Computed values

Zr6CrTe2 (P-62m); r²SCAN; E above hull: 25 meV atom⁻¹; atomisation energy per atom: 5.17 eV per atom; total DOS at the Fermi energy: 0.67 per eV per atom; bare electronic specific heat coefficient γ: 14.31 mJ/(mol K²); crystallographic density Dx: 7.23 g/cm^3; E_form (SOC): -0.483 eV per atom
HfNbIn (I4mm); PBEsol+DMFT; γ: 8.991 mJ/(mol K²)
Pb2InNpO8 (Cmmm); r²SCAN; E above hull: 83 meV atom⁻¹; atomisation energy per atom: 4.73 eV per atom; total DOS at the Fermi energy: 0.13 per eV per atom; bare electronic specific heat coefficient γ: 3.7 mJ/(mol K²); crystallographic density Dx: 8.63 g/cm^3; E_form (SOC): -1.776 eV per atom
SrZnBi2 (Pnma); r²SCAN+rVV10; E above hull: 19 meV atom⁻¹; atomisation energy per atom: 2.72 eV per atom; total DOS at the Fermi energy: 0.10 per eV per atom; bare electronic specific heat coefficient γ: 0.92 mJ/(mol K²); crystallographic density Dx: 8.07 g/cm^3; E_form (SOC): -0.520 eV per atom
Nb3Rh (Pm-3n); GGA-PBEsol; direction-averaged CLTE at 300 K: 5.675 ×10⁻⁶ K⁻¹; Gruneisen gamma at 300 K: 1.550; heat capacity at 300 K under constant pressure: 97.60 J/(mol K); 298.15 K entropy: 133.24 J/(mol K)
Ba4AlSn3 (Pmm2); r²SCAN; E above hull: 42 meV atom⁻¹; atomisation energy per atom: 3.39 eV per atom; total DOS at the Fermi energy: 0.39 per eV per atom; bare electronic specific heat coefficient γ: 7.44 mJ/(mol K²); crystallographic density Dx: 4.89 g/cm^3; E_form (SOC): -0.703 eV per atom
UAu2 (P6/mmm); r²SCAN; E above hull: 0.0 meV atom⁻¹; atomisation energy per atom: 4.59 eV per atom; total DOS at the Fermi energy: 0.39 per eV per atom; bare electronic specific heat coefficient γ: 2.73 mJ/(mol K²); crystallographic density Dx: 16.73 g/cm^3; E_form (SOC): -0.509 eV per atom
Ni2GaO4 (Fd-3m); r²SCAN, harmonic, at constant volume; harmonic heat capacity CV at 298 K (r2SCAN): 137.2 J/(mol K)